Computed values

r²SCAN+rVV10 gives BiScGeTe4 (Cm) a theoretical density of 6.19 g/cm3, a decomposition energy (negative if stable) of 34 meV per atom and an atomisation energy per atom of 3.56 eV per atom.
r²SCAN predicts that GdAu2Zn (Fm-3m) has a theoretical density of 12.83 g/cm3, a decomposition energy (negative if stable) of 61 meV per atom, an atomisation energy per atom of 3.69 eV per atom and a D(EF) of 0.53 per eV per atom.
r²SCAN+rVV10 predicts that Cs2HF (P4/mmm, #123) has a theoretical density of 4.82 g/cm3, a decomposition energy (negative if stable) of 31 meV per atom and an atomisation energy per atom of 2.77 eV per atom.
r²SCAN gives Ce2Ni3Zn14 (R-3m, #166) a theoretical density of 7.89 g/cm3, an atomisation energy per atom of 2.55 eV per atom and a D(EF) of 0.50 per eV per atom.
r²SCAN+rVV10 gives K2Pb2S3 (C2/c, #15) a theoretical density of 4.44 g/cm3 and an atomisation energy per atom of 3.43 eV per atom.
r²SCAN+rVV10 predicts that Rb2Ga12Se13 (Amm2) has a theoretical density of 4.75 g/cm3, a decomposition energy (negative if stable) of 89 meV per atom and an atomisation energy per atom of 3.41 eV per atom.
r²SCAN gives ReRh2Ir (P3m1, #156) a theoretical density of 17.20 g/cm3, an atomisation energy per atom of 6.52 eV per atom and a D(EF) of 0.986 per eV per atom.
r²SCAN+rVV10 predicts that Zn2P2S6 (C2/m) has a theoretical density of 3.23 g/cm3, a decomposition energy (negative if stable) of -3 meV per atom and an atomisation energy per atom of 3.42 eV per atom. Experimentally, it has a density of 3.24 g/cm³ (monoclinic, calculated from lattice parameters, X-ray).
PBE predicts that AgAuF8 (R-3, #148) has a theoretical density of 5.43 g/cm3, a decomposition energy (negative if stable) of 66 meV per atom and an atomisation energy per atom of 2.33 eV per atom.
PBE gives Mg5Ga2 (Ibam) a theoretical density of 2.99 g/cm3, a decomposition energy (negative if stable) of -8 meV per atom, an atomisation energy per atom of 1.95 eV per atom and a D(EF) of 0.37 per eV per atom.
r²SCAN+U predicts that RbMnFeF6 (F-43m, #216) has a theoretical density of 3.83 g/cm3 and a decomposition energy (negative if stable) of -1 meV per atom.
r²SCAN predicts that Ca2NiIrN2 (Pmmm, #47) has a theoretical density of 6.37 g/cm3, a decomposition energy (negative if stable) of 7 meV per atom, an atomisation energy per atom of 5.00 eV per atom and a D(EF) of 0.39 per eV per atom.